Computed values

* tetragonal Ag1 As1 Li2 S4 (I-42m): r²SCAN extraordinary minus ordinary refractive index -0.163
* tetragonal Al5 Co4 Nb1(1 1 0) surface (P4/mmm), 6.0 Å film: GGA-PBEsol WF 4.72 eV
* cubic N1 Ni2 Ta4 (Fd-3m): r²SCAN ε″ (interband, 0.5 eV) 47, ε″ (interband, 0.75 eV) 47, ε″ (interband, 1 eV) 40, ε″ (interband, 1.25 eV) 31, ε″ (interband, 1.5 eV) 25, ε″ (interband, 2 eV) 24
* Ba2WO5 (Pnma), at 300 K: r²SCAN median mean free path of heat carriers 4.8 nm, median group speed of heat-conducting phonon modes 2.1 km s⁻¹, median τph (heat carriers) 3.0 ps
* triclinic Cu1 O8 P2 Zn2(0 0 1) surface (P-1), 6.1 Å film: vdW-DF-C09 magnetization M 0.08 Bohr magnetons per atom
* LaMgRhIn3 (Pmma): r²SCAN volume-normalised absorption cross-section of a small spherical particle in water over 400–700 nm 15 μm²/μm³, volume-normalised absorption cross-section of a small spherical particle in water over 700–1350 nm 3.6 μm²/μm³
* monoclinic Ca2 O5 W1 (C2), hole transport: r²SCAN with spin–orbit coupling peak τ-scaled power factor σS²/τ at room temperature 15 ×10¹⁰ W/(m K² s), peak τ-scaled power factor σS²/τ at 600 K 30 ×10¹⁰ W/(m K² s), peak τ-scaled power factor σS²/τ at 900 K 35 ×10¹⁰ W/(m K² s)
* orthorhombic Al3 As1 N2 (Cmc2_1), +2.25% biaxial strain in the (001) plane: r²SCAN volume 13.8 Å3/atom